Simulation summary

1. AgCoF₄ [No. 14]: r2SCAN+U splitting between the top valence band and the next same-spin band 0.14 eV
2. Li₂AmBr₆ [No. 162]: r2SCAN+rVV10 splitting between the top valence band and the next same-spin band 0.28 eV
3. C24H26Cr [P-1]: r2SCAN+rVV10 splitting between the top valence band and the next same-spin band 1.42 eV
4. Nb₂VO₆ [No. 136]: r2SCAN+U splitting between the top valence band and the next same-spin band 0.04 eV
5. Tl2HgPuS4 [P2/m]: r2SCAN+rVV10 splitting between the top valence band and the next same-spin band 0.35 eV
6. K₃Ce₃US₈ [No. 166]: r2SCAN+rVV10 splitting between the top valence band and the next same-spin band 0.00 eV, separation of the valence-band edges of the two spin channels 2.14 eV
7. ReTe₂Cl₁₂ [No. 2]: r2SCAN+rVV10 splitting between the top valence band and the next same-spin band 0.05 eV
8. Bi₂MgMnO₆ [No. 14]: r2SCAN+U splitting between the top valence band and the next same-spin band 0.16 eV
9. Ag2MgMnO4 [P2/m]: r2SCAN+U splitting between the top valence band and the next same-spin band 0.03 eV